| crystal | symmetry | method | remark | result |
|---|---|---|---|---|
| orthorhombic Zr$_{3}$Mo | Imma | PET-OMAD-S (machine-learned potential) | doubtful | mean atomic volume 20 Å^3/atom |
| rhombohedral FrBiS$_{2}$ | R$\bar{3}$m | r2SCAN+rVV10 | - | average Bader volume per Fr atom 39.0 Å³; average Bader volume per Bi atom 22.6 Å³; average Bader volume per S atom 31.0 Å³ |